DFT results

Q: What does DFT-r2SCAN give for a Hᵢ center in tetragonal Y₄HfN₅ (yttrium hafnium nitride) (I4/m)?
A: The binding energy Eb of one inserted H atom is -0.62 eV, the lattice volume expansion due to a single hydrogen interstitial is 4.8 Å^3 and the net cell magnetic moment change ΔM for one added H atom is 0.00 μ_B.